Computed values

ordered Ba0.0625Sr0.9375 (P4/mmm), neutral Ba_i defect, 32-site supercell by r2SCAN+D3(BJ)-ATM+SOC -> density of states within about 0.4 eV of the Fermi level 1.229 states/eV per atom
B2 CaPd by DFT-HSE06 -> density of states within about 0.4 eV of the Fermi level 0.265 states/eV per atom
NbS (P-3m1) by r2SCAN+SOC -> density of states within about 0.4 eV of the Fermi level 0.605 states/eV per atom
Zr6Co3RuSn6 (P-6) by DFT-r2SCAN -> density of states within about 0.4 eV of the Fermi level 0.588 states/eV per atom, energy of mixing from Zr3Co2Sn3 and Zr3Ru2Sn3 in the P-62m structure 3.863 meV/atom